Simulation summary

## Na<sub>6</sub>O(AsO<sub>4</sub>)Br (#216)
DFT-r2SCAN results
Bader volume averaged over Na sites: 9.6 Å3
Bader volume averaged over As sites: 8.0 Å3
Bader volume averaged over O sites: 20.4 Å3
Bader volume averaged over Br sites: 48.2 Å3

## LiCuNpO<sub>4</sub> (#74)
r2SCAN+U results
Bader volume averaged over Li sites: 3.3 Å3
Bader volume averaged over Cu sites: 12.2 Å3
Bader volume averaged over Np sites: 14.8 Å3
Bader volume averaged over O sites: 14.7 Å3